First-principles data

According to PBEsol, Cu2SbPS6 [No. 8] has a cell volume per atom of 22 Å³/atom. At the r²SCAN level, La2Ti2O7 [Cmc21] shows a Fröhlich α_e of 4.01, a large electron polaron binding energy of 272.6 meV, an optical dielectric constant entering the Fröhlich polaron model of 5.15, a static dielectric constant used in the polaron calculation of 59.5 and a mean longitudinal optical phonon energy ħω_LO of 66 meV. According to MACE-MPA-0 (machine-learned potential), HgCd2Se3 [No. 9] ((001) plane strained biaxially by -1.5%) (remark: without LO-TO splitting) has a maximum zone-center phonon frequency (no LO-TO splitting) of 168 1/cm. At the r2SCAN with HSE06 band edges level, the point defect In_Ca in In2Ca3Si3O12 [No. 230] shows an emission bandwidth at 300 K for hole capture by a center of charge 0 of 0.67 eV. According to r2SCAN + SOC, electrons in CuAuAl2Te4 [I-4] has a Seebeck coefficient S at T = 900 K and doping concentration 1e+18 cm⁻³ of -449 μV/K, a Seebeck coefficient S at T = 900 K and doping concentration 1e+19 cm⁻³ of -277 μV/K and a Seebeck coefficient S at T = 900 K and doping concentration 1e+20 cm⁻³ of -193 μV/K. According to r²SCAN, a neutral Mn vacancy in Y4MnOSe6 [P63mc] (Mn-rich) has a formation energy without structural relaxation of 2.79 eV and a change in net magnetic moment of 3 μ_B. At the HSE06+D3(BJ) level, VClBr3 [No. 31] (pressurized to 0.5 GPa) shows a largest local spin magnetic moment μ_spin of 1.052 μ_B. At the r2SCAN+D3(BJ) level, C5H12N2S [No. 14] (pressurized to 1 GPa) (remark: doubtful: two programs disagree under rVV10) shows a hole conductivity effective mass (directional harmonic mean) of 3.100 m_0. At the r2SCAN with HSE06's shift level, a-Si-Mg-O-N (cation ratio Si:Mg = 93:7, N/(N+O) = 0.82) (remark: a learned potential made the glass) shows a calculated Tauc gap energy E_T of 4.600 eV and a RI at 633 nm of 1.945. At the PBEsol level, CdSc3N [Pm-3m] shows a frequency of the lowest Γ-point optical mode (negative values denote imaginary frequencies) of 140.0 1/cm. At the HSE06 level, Al3GaBP5 [No. 160] shows a calculated minimum direct band gap of 1.702 eV. According to PBEsol, InV2N [No. 194] has a frequency of the lowest Γ-point optical mode (negative values denote imaginary frequencies) of 68.34 1/cm, a phonon-limited basal-plane resistivity at 300 K of 27.28 micro-ohm cm, a phonon-limited resistivity along the c axis at 300 K of 59.06 micro-ohm cm, a λ_e-ph of 0.491 and a mean free path of electrons at 300 K of 3.409 nm.